First-principles data

cubic MgZn7Se8 (space group #216), substitutional Cr on the Mg site, in the growth that favours it most by r2SCAN with HSE06 band edges -> formation energy in the +2 charge state with the Fermi level at the valence band maximum -0.35 eV, formation energy in the +1 charge state with the Fermi level at the valence band maximum -0.17 eV, formation energy in the 0 charge state with the Fermi level at the valence band maximum 0.77 eV, formation energy in the -1 charge state with the Fermi level at the valence band maximum 2.95 eV
rhombohedral Ga5NP4 (space group #160) by r2SCAN -> E_f -0.39 eV/atom
cubic Rb2MnI6 (space group #225) by r2SCAN+U+rVV10 -> occupation n_4p per Rb atom 6.0, occupied Rb 4p band centre relative to E_F -10.28 eV, occupation n_3d per Mn atom 5.3, occupied Mn 3d band centre relative to E_F -4.18 eV, occupation n_5p per I atom 5.4, occupied I 5p band centre relative to E_F -1.63 eV
orthorhombic AlSb3O6 (space group #36) by HSE06 -> cell volume per atom 16.5 Å3/atom
CuB4O7 (space group Cmcm) by r2SCAN -> net spin moment 0.00 μB/atom
orthorhombic CuInZrSe2S (space group #63), p-type carriers by HSE06 + SOC -> S at carrier concentration 1e+18 cm⁻³ and T = 300 K 386 μV/K, S at carrier concentration 1e+19 cm⁻³ and T = 300 K 217 μV/K, S at carrier concentration 1e+20 cm⁻³ and T = 300 K 106 μV/K, S at carrier concentration 1e+21 cm⁻³ and T = 300 K 17 μV/K
orthorhombic HgCd2Se2S (space group #36) by strained cells' levels (r2SCAN, without spin-orbit coupling) -> conduction-band deformation potential 4.4 eV
β-gold monoselenide (space group #12) by r2SCAN -> mean Au Bader volume 24.0 Å^3, mean Se Bader volume 23.5 Å^3
tetragonal ScMg4Hf (space group #123) by r2SCAN -> electric field gradient V_zz at Sc -0.83 ×10²¹ V/m², electric field gradient asymmetry η at the scandium nucleus 0.15, Sc quadrupolar coupling constant C_Q (absolute value) 4.43 MHz, highest ν_NQR(Sc) 0.948 MHz, electric field gradient V_zz at Hf 10.0 ×10²¹ V/m², electric field gradient asymmetry η at the hafnium nucleus 0.18
ScB12(111) [Fm-3m] grown on Cu(111) [Fm-3m], coincidence cell 2 by r2SCAN+rVV10 -> interfacial work of separation 4.00 J m⁻², closest atomic contact across the interface 2.07 Å, ΔΦ (film relative to the substrate) 0.869 eV
orthorhombic calcium orthostannate (space group #55), excess electron self-trapped as a small polaron by r2SCAN (remark: no self-trapped carrier was found) -> E_trap 0.00 eV
Cu2Al2Te3Se (space group C2) by HSE06+D3 -> HSE06 bulk modulus 64 GPa, elastic shear modulus μ at the HSE06 level 27 GPa, elastic modulus E at the HSE06 level 72 GPa, average acoustic velocity 2.521 km/s, minimum shear modulus 16.4 GPa
orthorhombic LaPdGa2 (space group #65) by r2SCAN -> real dielectric function ε_1(633 nm) -3.9, optical dielectric constant (imaginary part, 633 nm) 14
F-43m CdS(100) on Fm-3m MgO(100) by r2SCAN+rVV10 with HSE06 band edges -> valence band offset of the film with respect to the substrate 0.746 eV, conduction band offset of the film with respect to the substrate -3.84 eV
I-42d ZnSiAs2(100) on F-43m AlP(100), fit 2 by r2SCAN+rVV10 with dielectric-dependent hybrid r2SCAN band edges (remark: not checked against measurements) -> valence band offset of the film with respect to the substrate 1.06 eV, conduction band offset of the film with respect to the substrate 0.28 eV
rhombohedral Sc4RuInGa2 (space group #166) by HSE06 -> N(E) within ~0.4 eV of E_F 0.307 states/eV per atom
Rb4AuICl2 (space group P2/m) by MACE-MPA-0 (machine-learned potential) -> cell volume per atom 41.8 Å3/atom
Zr5Ag (space group P4/mmm) by r2SCAN -> bare conduction-electron plasma energy E_p 3.77 eV, minimum Drude plasma frequency over polarization directions 2.90 eV, first (lowest) plasmon energy 15.80 eV, Q_LSP (−ε′/ε″) at 633 nm 0.37, opaque-surface solar absorptance α_sol 36 %, VLT (10 nm film) 23 %
RaSrBr4 (space group R-3m), +1% biaxial strain in the (0001) plane by PET-MAD-S 1.6+D3(BJ) (machine-learned potential) -> cell volume per atom 37.0 Å3/atom
PtGa (space group P213) by r2SCAN -> electron-phonon coupling parameter λ_ep 0.25, partial λ of the lowest three phonon branches relative to λ_tot 23 %, critical temperature for superconductivity 0.00 K, anisotropic T_c 0.00 K, electronic specific heat coefficient γ including electron-phonon enhancement 1.2 mJ/(K² mol of formula units), density of states at the Fermi level for both spins 0.20 per eV per atom; vs expt.: superconducting temperature = 1.74 K (B20)
orthorhombic Mg6Ge2Si (space group #71) by r2SCAN -> ω_LO,max 332 1/cm
LiCaBi (space group Pnma) by r2SCAN+rVV10 -> C44 36.2 GPa, C55 25.2 GPa, C66 31.2 GPa
interface of GaAs0.9375P0.0625 with Al0.125Ga0.875As, coherently strained to (001)-oriented GaAs0.9375P0.0625 by HSE06 + SOC -> conduction band offset of the second layer with respect to the first layer 0.042 eV, valence band offset of the first layer with respect to the second layer 0.028 eV, computed bandgap of the first layer 1.385 eV, computed bandgap of the second layer 1.455 eV
orthorhombic Sr2MgBiP (space group #36), mobile electrons by HSE06 + SOC -> S at carrier concentration 1e+18 cm⁻³ and T = 300 K -387 μV/K, S at carrier concentration 1e+19 cm⁻³ and T = 300 K -197 μV/K, S at carrier concentration 1e+20 cm⁻³ and T = 300 K -61 μV/K
P63/mmc BaAgP(10-10) on I-42m Cu2HgSiTe4(001) by r2SCAN+rVV10 -> interfacial work of separation 0.817 J m⁻², closest atomic contact across the interface 2.31 Å, interface dipole barrier -0.594 eV
monoclinic ScSBr (space group #12) by r2SCAN+rVV10 -> computed E_gap 2.38 eV
monoclinic BiMo2O7(O3) (space group #11) by r2SCAN+rVV10 -> electric field gradient V_zz at Bi -22.3 ×10²¹ V/m², electric field gradient asymmetry η at the bismuth nucleus 0.36, Bi quadrupolar coupling constant C_Q (absolute value) 228 MHz, highest ν_NQR(Bi) 37.6 MHz, electric field gradient V_zz at Mo -10.1 ×10²¹ V/m², electric field gradient asymmetry η at the molybdenum nucleus 0.95
rhombohedral Y2SiTe (space group #166) by r2SCAN+rVV10 -> intraband plasma frequency 1.96 eV, root-mean-square Fermi velocity 5.84 ×10⁵ m/s, ρ·λ 76.6 ×10⁻¹⁶ Ω m², ω_p,min 1.75 eV, largest intraband plasma frequency 2.05 eV, ρλ along the most favorable axis 71.2 ×10⁻¹⁶ Ω m²
tetragonal Fe2MnAl (space group #123) by r2SCAN -> bare conduction-electron plasma energy E_p 3.80 eV, minimum Drude plasma frequency over polarization directions 3.38 eV, first (lowest) plasmon energy 18.52 eV, Q_LSP (−ε′/ε″) at 633 nm 0.21, opaque-surface solar absorptance α_sol 39 %, VLT (10 nm film) 22 %
Mg2ZrS4 (space group Cmcm) by r2SCAN -> K_0 80 GPa
La2IrPdAs2O2 (space group P-4m2) by r2SCAN -> As quadrupolar coupling constant C_Q (absolute value) 19.2 MHz, highest ν_NQR(As) 10.9 MHz
trigonal MgZnSe2 (space group #156), substitutional Sb on the Se site (next to 1 Mg and 3 Zn), 1 in 18 by r2SCAN -> net μ_spin per cell 0.998 μB, maximum local spin moment 0.225 μB